DFT results

orthorhombic MoW3N4 (#25)
functional: r2SCAN
cell volume V: 81.93 Å³
number of formula units Z: 1